Simulation summary

Calculations on CuLuSrSe3 in #63 with r2SCAN + spin-orbit coupling yield a valence split off energy of 0.21 eV, a valence spin splitting of 0.00 meV, a valence spin splitting coefficient α of 0.00 eV Å, a conduction spin splitting of 0.00 meV and a conduction spin splitting coefficient α of 0.00 eV Å.